Computed values

Within r2SCAN meta-GGA, VW$_{2}$Al$_{8}$ (C2/m, monoclinic) is found to have an elastic stiffness constant C$_{44}$ of 134 GPa, an elastic stiffness constant C$_{55}$ of 106 GPa, an elastic stiffness constant C$_{66}$ of 136 GPa, an elastic stiffness constant C$_{25}$ of -11.5 GPa and an elastic stiffness constant C$_{35}$ of -14.0 GPa.
Within r2SCAN+U, Mg2FeO4 (Cmmm) is found to have an elastic stiffness constant C$_{11}$ of 216 GPa, an elastic stiffness constant C$_{12}$ of 83.0 GPa, an elastic stiffness constant C$_{13}$ of 44.9 GPa, an elastic stiffness constant C$_{22}$ of 275 GPa, an elastic stiffness constant C$_{23}$ of 68.4 GPa and an elastic stiffness constant C$_{33}$ of 354 GPa.
Within r2SCAN meta-GGA, Hf2TiAuN (P4/mmm) is found to have an elastic stiffness constant C$_{11}$ of 353 GPa, an elastic stiffness constant C$_{12}$ of 101 GPa, an elastic stiffness constant C$_{13}$ of 99.1 GPa, an elastic stiffness constant C$_{33}$ of 371 GPa, an elastic stiffness constant C$_{44}$ of 80.2 GPa and an elastic stiffness constant C$_{66}$ of 91.8 GPa.
Within r2SCAN+rVV10, Zn$_{2}$TeSe (Cm, monoclinic) is found to have an elastic stiffness constant C$_{44}$ of 33.6 GPa, an elastic stiffness constant C$_{55}$ of 28.4 GPa, an elastic stiffness constant C$_{66}$ of 21.0 GPa, an elastic stiffness constant C$_{15}$ of 3.2 GPa, an elastic stiffness constant C$_{25}$ of 7.7 GPa and an elastic stiffness constant C$_{35}$ of -11.7 GPa.
ZnInAlTeSe$_{3}$ (P1, triclinic) was studied in r2SCAN+rVV10, where its elastic stiffness constant C$_{45}$ equals -0.5 GPa, its elastic stiffness constant C$_{46}$ equals 0.4 GPa and its elastic stiffness constant C$_{56}$ equals 1.3 GPa.
Within r2SCAN+rVV10, In$_{2}$SnSe (I$\bar{4}$2d, tetragonal) is found to have an elastic stiffness constant C$_{11}$ of 54.7 GPa, an elastic stiffness constant C$_{12}$ of 37.3 GPa, an elastic stiffness constant C$_{13}$ of 35.2 GPa, an elastic stiffness constant C$_{33}$ of 59.8 GPa, an elastic stiffness constant C$_{44}$ of 23.3 GPa and an elastic stiffness constant C$_{66}$ of 25.3 GPa.
La2Ag3InAl4 (P-4m2) was studied in r2SCAN meta-GGA, where its elastic stiffness constant C$_{11}$ equals 142 GPa, its elastic stiffness constant C$_{12}$ equals 32.7 GPa, its elastic stiffness constant C$_{13}$ equals 62.5 GPa, its elastic stiffness constant C$_{33}$ equals 115 GPa, its elastic stiffness constant C$_{44}$ equals 50.6 GPa and its elastic stiffness constant C$_{66}$ equals 36.3 GPa.
Within r2SCAN meta-GGA, Pt2CuB2 (I4/mmm) is found to have an elastic stiffness constant C$_{11}$ of 275 GPa, an elastic stiffness constant C$_{12}$ of 157 GPa, an elastic stiffness constant C$_{13}$ of 181 GPa, an elastic stiffness constant C$_{33}$ of 338 GPa, an elastic stiffness constant C$_{44}$ of 86.3 GPa and an elastic stiffness constant C$_{66}$ of 86.5 GPa.
SrMgSF$_{2}$ (P4mm, tetragonal) was studied in r2SCAN meta-GGA, where its elastic stiffness constant C$_{11}$ equals 134 GPa, its elastic stiffness constant C$_{12}$ equals 46.3 GPa, its elastic stiffness constant C$_{13}$ equals 54.2 GPa, its elastic stiffness constant C$_{33}$ equals 59.6 GPa, its elastic stiffness constant C$_{44}$ equals 25.3 GPa and its elastic stiffness constant C$_{66}$ equals 58.4 GPa.
MnAlF$_{5}$ (C2/c, monoclinic) was studied in r2SCAN+U, where its elastic stiffness constant C$_{46}$ equals -12.1 GPa.
Within r2SCAN meta-GGA, Y$_{2}$GaGe (P2$_{1}$/m, monoclinic) is found to have an elastic stiffness constant C$_{46}$ of 12.8 GPa.
Within r2SCAN+rVV10, Sb$_{11}$S$_{18}$ (P1, triclinic) is found to have an elastic stiffness constant C$_{11}$ of 32.9 GPa, an elastic stiffness constant C$_{12}$ of 10.8 GPa, an elastic stiffness constant C$_{13}$ of 14.8 GPa, an elastic stiffness constant C$_{22}$ of 35.9 GPa, an elastic stiffness constant C$_{23}$ of 9.0 GPa and an elastic stiffness constant C$_{33}$ of 44.6 GPa.
Within r2SCAN meta-GGA, Y$_{3}$ReO$_{7}$ (C222$_{1}$, orthorhombic) is found to have an elastic stiffness constant C$_{44}$ of 94.7 GPa, an elastic stiffness constant C$_{55}$ of 82.3 GPa and an elastic stiffness constant C$_{66}$ of 68.7 GPa.
palladium(II) hexafluoroantimonate (PdSb$_{2}$F$_{12}$) (P$\bar{1}$, triclinic) was studied in r2SCAN+rVV10, where its elastic stiffness constant C$_{11}$ equals 27.3 GPa, its elastic stiffness constant C$_{12}$ equals 10.8 GPa, its elastic stiffness constant C$_{13}$ equals 15.1 GPa, its elastic stiffness constant C$_{22}$ equals 63.4 GPa, its elastic stiffness constant C$_{23}$ equals 16.7 GPa and its elastic stiffness constant C$_{33}$ equals 41.9 GPa.
Within r2SCAN meta-GGA, BiRuO$_{4}$ (C2/c, monoclinic) is found to have an elastic stiffness constant C$_{44}$ of 111 GPa, an elastic stiffness constant C$_{55}$ of 74.9 GPa, an elastic stiffness constant C$_{66}$ of 49.8 GPa, an elastic stiffness constant C$_{15}$ of -26.0 GPa, an elastic stiffness constant C$_{25}$ of -7.2 GPa and an elastic stiffness constant C$_{35}$ of -58.9 GPa.
Within r2SCAN meta-GGA, Ca$_{3}$IrSn$_{3}$ (C2/m, monoclinic) is found to have an elastic stiffness constant C$_{11}$ of 95.0 GPa, an elastic stiffness constant C$_{12}$ of 30.8 GPa, an elastic stiffness constant C$_{13}$ of 33.6 GPa, an elastic stiffness constant C$_{22}$ of 93.4 GPa, an elastic stiffness constant C$_{23}$ of 41.5 GPa and an elastic stiffness constant C$_{33}$ of 93.8 GPa.
Hf2V3P2 (C2/m) was studied in r2SCAN meta-GGA, where its elastic stiffness constant C$_{46}$ equals 4.1 GPa.
MgIrO$_{4}$ (Pnc2, orthorhombic) was studied in r2SCAN meta-GGA, where its elastic stiffness constant C$_{11}$ equals 287 GPa, its elastic stiffness constant C$_{12}$ equals 99.4 GPa, its elastic stiffness constant C$_{13}$ equals 87.7 GPa, its elastic stiffness constant C$_{22}$ equals 205 GPa, its elastic stiffness constant C$_{23}$ equals 150 GPa and its elastic stiffness constant C$_{33}$ equals 321 GPa.
Within r2SCAN+rVV10, C$_{30}$H$_{20}$Cu$_{4}$N$_{2}$O$_{16}$ (P$\bar{1}$, triclinic) is found to have an elastic stiffness constant C$_{45}$ of -6.9 GPa, an elastic stiffness constant C$_{46}$ of -1.3 GPa and an elastic stiffness constant C$_{56}$ of 1.1 GPa.
CuIn$_{2}$F$_{8}$ (C2/m, monoclinic) was studied in r2SCAN meta-GGA, where its elastic stiffness constant C$_{44}$ equals 6.2 GPa, its elastic stiffness constant C$_{55}$ equals 72.8 GPa, its elastic stiffness constant C$_{66}$ equals 23.9 GPa, its elastic stiffness constant C$_{15}$ equals -55.4 GPa, its elastic stiffness constant C$_{25}$ equals 21.7 GPa and its elastic stiffness constant C$_{35}$ equals -10.7 GPa.
MgCuIn$_{2}$ (Cmcm, orthorhombic) was studied in r2SCAN meta-GGA, where its elastic stiffness constant C$_{44}$ equals 32.3 GPa, its elastic stiffness constant C$_{55}$ equals 45.0 GPa and its elastic stiffness constant C$_{66}$ equals 14.1 GPa.
LaNiPtAl (R3m, rhombohedral) was studied in r2SCAN meta-GGA, where its elastic stiffness constant C$_{11}$ equals 164 GPa, its elastic stiffness constant C$_{12}$ equals 67.4 GPa, its elastic stiffness constant C$_{13}$ equals 70.6 GPa, its elastic stiffness constant C$_{33}$ equals 130 GPa, its elastic stiffness constant C$_{44}$ equals 20.5 GPa and its elastic stiffness constant C$_{14}$ equals -6.9 GPa.
Within r2SCAN meta-GGA, Ti5NbIr6 (Immm) is found to have an elastic stiffness constant C$_{44}$ of 109 GPa, an elastic stiffness constant C$_{55}$ of 98.9 GPa and an elastic stiffness constant C$_{66}$ of 99.8 GPa.
Y$_{2}$CoNiSn$_{4}$ (Pm, monoclinic) was studied in r2SCAN meta-GGA, where its elastic stiffness constant C$_{46}$ equals 2.1 GPa.